Simulation summary

Mg2NiIr (Fm-3m, No. 225) / r2SCAN / ε″ (interband, 3 eV): 7.1 / ε″ (interband, 5 eV): 5.9
GaP, O–Zn complex (O(P)–Zn(Ga)) / HSE06 / metastable charge-state transition level (0/1−) referenced to the VBM: 2.02 eV / metastable charge-state transition level (0/1−) under the CBM: 0.21 eV / metastable charge-state transition level (1−/2−) referenced to the VBM: 1.91 eV / metastable charge-state transition level (1−/2−) under the CBM: 0.32 eV
Nb2PtAu (Cmmm, No. 65) / r2SCAN / volume per atom: 17 A^3/atom
RbNa2BN2 (I4/mmm, No. 139) / WC / hole effective mass m_h* harmonically averaged over directions: 2.249 mₑ
YNi2Ga3 (P6/mmm, No. 191) / r2SCAN / (ρλ)_max (worst transport axis): 18.4 ×10⁻¹⁶ Ω m²
CdHg2Zn3Te6 (Pmm2, No. 25) / Stillinger-Weber (force field) / lowest zone-centre optic mode frequency (negative when imaginary): 27.43 cm-1
ScNbSi (I4/mmm, No. 139) / r2SCAN / zz component of the Sc electric-field-gradient tensor in its principal axis system: -2.11 ×10²¹ V/m² / EFG asymmetry parameter η at the Sc site: 0.00 / absolute value of eQV_zz/h at the scandium nucleus: 11.2 MHz / highest ν_NQR(Sc): 2.40 MHz / zz component of the Nb electric-field-gradient tensor in its principal axis system: 2.79 ×10²¹ V/m² / EFG asymmetry parameter η at the Nb site: 0.37
YScO2(O2) (Cm, No. 8), Cl dopant on an O site (Cl(O)), crystallographic site 2a located at 0.78, 0, 0.66 / HSE06 / charge-state transition level (1+/1−) referenced to the VBM: 2.39 eV / charge-state transition level (1+/1−) under the CBM: 3.06 eV
Zn3SeTe2 (010) (Cc, No. 9), 6.3 Å slab / PBEsol / γ_surf: 0.4 J m⁻²
Re2OsGeAs6 (I4/mmm), (211) surface / r²SCAN+rVV10 / γ_surf: 1.1 J m⁻²
Ag2HgSnTeS3 (Cm, No. 8), mobile electrons / r²SCAN+SOC (remark: The undoped crystal's own electrons and holes change the coefficient by 10 μV/K or more up to 10¹⁸ per cm³ at 300 K, up to 10¹⁹ at 600 K and up to 10¹⁹ at 900 K, and the second set's often at heavier doping and lower temperature too. Those values hang on the gap, and on giving electrons and holes the same relaxation time. r2SCAN usually makes a gap too narrow. HSE06 gives these bands a gap of 0.66 eV) / absolute Seebeck coefficient S(T = 900 K) at doping level N = 1e+18 cm⁻³: -65 uV/K / absolute Seebeck coefficient S(T = 900 K) at doping level N = 1e+19 cm⁻³: -90 uV/K / absolute Seebeck coefficient S(T = 900 K) at doping level N = 1e+20 cm⁻³: -85 uV/K
FeCo7 (Fmmm, No. 69) / r2SCAN / N(E_F): 0.59 per eV per atom
RbBrO3 (R3m, No. 160), mobile electrons / HSE06+SOC / absolute Seebeck coefficient S(T = 900 K) at doping level N = 1e+18 cm⁻³: -657 uV/K / absolute Seebeck coefficient S(T = 900 K) at doping level N = 1e+19 cm⁻³: -460 uV/K / absolute Seebeck coefficient S(T = 900 K) at doping level N = 1e+20 cm⁻³: -272 uV/K / absolute Seebeck coefficient S(T = 900 K) at doping level N = 1e+21 cm⁻³: -127 uV/K
chalcopyrite-type ZnSnP2 / DD-RSH-CAM / computed width of the largest electronic gap close to E_F: 1.596 eV / computed energy separation between the highest filled and lowest empty states: 1.596 eV [measured: band gap 1.45 eV (chalcopyrite, 300 K, direct, undoped)]
Mg3N2 (Ia-3) / r2SCAN / mean static relative permittivity ε_s: 9.7 / mean energy ⟨ħω⟩ of the polar phonon modes: 81 meV / mean energy of the phonon modes ⟨E_ph⟩: 49 meV
TiV11B8C4 (Cmmm, No. 65) / r2SCAN / computed band-gap energy: 0.0 eV
FeSi4P4 (P1), Se on P's site, site 1a at 0.16 0.01 0.31, in the growth that favours it most / r²SCAN with HSE06 band edges / formation energy in the +1 charge state with the Fermi level at the valence band maximum: -0.16 eV / formation energy in the 0 charge state with the Fermi level at the valence band maximum: 1.67 eV
Mo0.25Sn0.75O2 (P42/mnm), random alloy / r²SCAN+U / E_form: -2.0 eV per atom
PbAl2ZrO6 (Amm2, No. 38) / r2SCAN / hole effective mass m_h* harmonically averaged over directions: 1.275 mₑ / median of the energy distribution of optical transitions: 8.040 eV
Cs2LiSbCl6 (Fm-3m, No. 225) / r2SCAN / shear modulus μ: 12 GPa / Young's modulus: 31 GPa
C17H14S (P-1, No. 2) / r²SCAN+rVV10 shifted to the HSE06 gap / long-wavelength index of refraction: 1.87 / ε_inf: 3.49 / 589 nm refractive index: 1.93 / static electronic birefringence: 0.337 / refractive-index anisotropy at 589 nm: 0.397 / Abbe number V_d: 19
Mg2Pt4Ga3 (Cmce) / r2SCAN / real relative permittivity (n² − k²) at 633 nm: -11 / imaginary dielectric function ε_2(633 nm): 14
GeAsTe3 (P2_1/m, No. 11) / r²SCAN+rVV10 / mean force-constant self-term for Ge: 67 N/m / mean force-constant self-term for As: 72 N/m / mean force-constant self-term for Te: 71 N/m
θ-Al2Cu (I4/mcm, No. 140), -0.75% uniaxial deformation along [100] / OFR2 / computed band-gap energy: 0.0 eV [measured: unstrained Al2Cu (Al2Cu type, I4/mcm): band gap 0 eV (a metal, no gap)]
Pd2In (C2/m, No. 12) / r2SCAN / first-neighbor distance r(Pd–In): 2.73 Å / nearest-neighbour Pd–Pd distance: 2.80 Å
SiB2O5 (P3_121, No. 152) / HSE06 / computed minimum direct energy gap: 8.69 eV
TiTa(PO4)3 (R3c) / r2SCAN / hydrostatic bulk modulus: 80.4 GPa
Y3RhPt2In2Sn (Amm2, No. 38) / r2SCAN (remark: metallic, and in good metals electrons carry most of the heat) / Pugh ratio (K/G): 2.59 / P-wave velocity V_P: 4.20 km s⁻¹ / transverse sound velocity: 2.12 km s⁻¹ / Debye-averaged speed of sound: 2.37 km s⁻¹ / Debye characteristic temperature: 255 K / amorphous limit of the lattice thermal conductivity: 0.61 W m-1 K-1
NbS2Cl2 (C2/m, No. 12), at a temperature of 600 K / r²SCAN+rVV10 / phonon frequency below which 50% of the heat is carried: 50 cm-1 / phonon frequency below which 90% of the heat is carried: 114 cm-1
C4H8Br4Si (P-42_1c, No. 114) / HSE06 / computed band-gap energy: 5.5 eV
Cu10In7 (C2/m) / r2SCAN / orbital-resolved DOS at E_F for Cu 3d (eV⁻¹ per Cu atom): 0.065 / orbital-resolved DOS at E_F for In 5s (eV⁻¹ per In atom): 0.068 / orbital-resolved DOS at E_F for In 5p (eV⁻¹ per In atom): 0.28
Ti2Sn (Pnma, No. 62) / r2SCAN / first-neighbor distance r(Ti–Sn): 2.85 Å